When omeiite (OsAs2) (Pnnm) is calculated with HSE06+D3, the calculated E_gap is 1.32 eV. When it is measured, the optical gap is 0.9 eV (298 K, approximate, diffuse reflectance). When the (111) surface of InOF (Fddd) (ending in half a plane of F over In, from the bulk band edges) is calculated with r2SCAN, the E_vac − E_VBM is 8.56 eV.